First-principles data

orthorhombic MoHf5 (Cmmm, orthorhombic)
functional: r2SCAN meta-GGA
density: 12.98 g/cm³
mean distance to the nearest neighbour: 2.870 Å
lattice constant a: 4.920 Å
lattice constant b: 15.28 Å
lattice constant c: 3.365 Å
mean distance from the Hf site to its 14 nearest neighbours: 3.248 Å

Mg8Ga2Si (C2/m)
functional: r2SCAN meta-GGA
mean Bader basin volume (Mg): 9.0 Å³
mean Bader basin volume (Ga): 50.8 Å³
mean Bader basin volume (Si): 49.3 Å³

Sr2ScPt3Ge4 (P-4m2)
functional: r2SCAN meta-GGA
reflectance (450 nm): 51 %
reflectance (550 nm): 52 %
reflectance (633 nm): 50 %
reflectance (650 nm): 51 %

GdVO4 (I41/amd)
functional: HSEsol
formation energy: -3.17 eV/atom

monoclinic SrBa3N2F2 (Cm, monoclinic)
functional: r²SCAN+SOC
remark: The undoped crystal's own electrons and holes change the coefficient by 10 μV/K or more up to 10¹⁸ per cm³ at 900 K, and the second set's often at heavier doping and lower temperature too. Those values hang on the gap, and on giving electrons and holes the same relaxation time. r2SCAN usually makes a gap too narrow. HSE06 gives these bands a gap of 2.14 eV; The holes are so heavy that they may hop rather than move in bands, which the calculation assumes
undoped carriers of each sign (900 K): 9.9e+16 per cm³

orthorhombic Al2Ga3Zr (Cmmm, orthorhombic)
functional: r2SCAN meta-GGA
permittivity at 633 nm (ε1): -5.0
permittivity at 633 nm (ε2): 27

monoclinic FeNaGe2O6 (C2/c, monoclinic), 300 K
functional: r²SCAN+U
lattice thermal conductivity within one 100 nm grain (a): 2.3 W/(m K)
lattice thermal conductivity within one 100 nm grain (b): 2.5 W/(m K)
lattice thermal conductivity within one 100 nm grain (c): 3.7 W/(m K)

cubic AuCr3 (Pm-3n, cubic)
functional: GGA-PBEsol
volume: 12.6 Å³/atom

zinc-blende MgSe (F-43m)
functional: a fit to the RPA's screening (on r²SCAN's bands)
inverse range of the screening: 1.13 Å⁻¹

tetragonal CuCoFe2 (I4/mmm, tetragonal)
functional: r2SCAN meta-GGA
density: 8.45 g/cm³
energy above competing phases: 148 meV/atom
cohesive energy: 4.46 eV/atom
states at Fermi level: 0.48 per eV per atom

tetragonal Co2Fe2V2GeSi (P-4m2, tetragonal)
functional: r²SCAN+SOC
magnetic anisotropy constant: -0.0040 MJ/m³
magnetic anisotropy energy: -0.0006 meV per magnetic atom
spin magnetisation: 0.51 T

orthorhombic Sn2InRu (Cmcm, orthorhombic)
functional: r2SCAN meta-GGA
wavelength (dip in reflectance): 650 nm
reflectance (dip in reflectance): 49 %

trigonal PtAcBr (P-3m1, trigonal)
functional: r2SCAN meta-GGA
r2SCAN gap without the coupling: 1.12 eV

orthorhombic Al5CuSc6 (Cmmm, orthorhombic)
functional: r2SCAN meta-GGA
interband ε2 (0.5 eV): 19
interband ε2 (0.75 eV): 12
interband ε2 (1 eV): 16
interband ε2 (1.25 eV): 23
interband ε2 (1.5 eV): 29
interband ε2 (2 eV): 26

orthorhombic In2Zn3Ba3 (Cmcm, orthorhombic)
functional: r2SCAN meta-GGA
cohesive energy: 2.27 eV/atom
density: 5.58 g/cm³

triclinic K2B12F12·4H2O (P-1, triclinic)
functional: HSE06 hybrid DFT
theoretical band gap: 4.05 eV

La4SbAsSe2 (P2/m)
functional: r²SCAN+rVV10
reflectance (450 nm): 28 %
reflectance (550 nm): 29 %
reflectance (633 nm): 24 %
reflectance (650 nm): 23 %

monoclinic VScO4 (P2/c, monoclinic)
functional: r2SCAN meta-GGA
static dielectric constant: 61.1

triclinic C12H26Cl2N2O4Pd (P-1, triclinic)
functional: r²SCAN+rVV10
nearest neighbours (N–H): 1.02 Å
nearest neighbours (H–C): 1.09 Å
nearest neighbours (C–O): 1.42 Å
nearest neighbours (N–Pd): 2.07 Å
nearest neighbours (Pd–Cl): 2.33 Å

rhombohedral ZrSe2 (R-3m, rhombohedral)
functional: r²SCAN+SOC
remark: The undoped crystal's own electrons and holes change the coefficient by 10 μV/K or more up to 10¹⁹ per cm³ at 600 K and up to 10¹⁹ at 900 K, and the second set's often at heavier doping and lower temperature too. Those values, of which some even have their sign reversed, hang on the gap, and on giving electrons and holes the same relaxation time. r2SCAN usually makes a gap too narrow. HSE06 gives these bands a gap of 0.71 eV
undoped conductivity over relaxation time (a, 300 K): 0.0012 ×10¹⁸ per Ω m s
undoped conductivity over relaxation time (a, 600 K): 0.18 ×10¹⁸ per Ω m s
undoped conductivity over relaxation time (a, 900 K): 1.3 ×10¹⁸ per Ω m s
undoped conductivity over relaxation time (c, 300 K): 0.00031 ×10¹⁸ per Ω m s
undoped conductivity over relaxation time (c, 600 K): 0.070 ×10¹⁸ per Ω m s
undoped conductivity over relaxation time (c, 900 K): 0.56 ×10¹⁸ per Ω m s

orthorhombic Zn4Ag (Immm, orthorhombic)
functional: r2SCAN meta-GGA
plasma frequency: 8.59 eV
rms Fermi velocity: 13.1 ×10⁵ m/s
resistivity times mean free path: 9.18 ×10⁻¹⁶ Ω m²
lowest plasma frequency: 7.44 eV
highest plasma frequency: 9.40 eV
resistivity times mean free path along best axis: 7.87 ×10⁻¹⁶ Ω m²

tetragonal SnPdAu2 (P4/mmm, tetragonal)
functional: r2SCAN meta-GGA
electrons per atom (filled shells, Au 5d): 9.7
band centre from the Fermi level (filled shells, Au 5d): -4.78 eV
electrons per atom (filled shells, Pd 4d): 9.4
band centre from the Fermi level (filled shells, Pd 4d): -2.83 eV
electrons per atom (filled shells, Sn 5s): 1.5
band centre from the Fermi level (filled shells, Sn 5s): -7.80 eV

orthorhombic C8H6BrNS (P212121, orthorhombic)
functional: r²SCAN+rVV10
electrons per atom (filled shells, S 3p): 3.8
band centre from the valence band top (filled shells, S 3p): -3.71 eV
electrons per atom (filled shells, Br 4p): 5.0
band centre from the valence band top (filled shells, Br 4p): -2.87 eV

OsF6 (Pnma)
functional: r²SCAN+rVV10
rms displacement at 298 K (Os, a): 0.135 Å
rms displacement at 298 K (Os, b): 0.150 Å
rms displacement at 298 K (Os, c): 0.156 Å
rms displacement at 298 K (F, a): 0.178 Å
rms displacement at 298 K (F, b): 0.189 Å
rms displacement at 298 K (F, c): 0.191 Å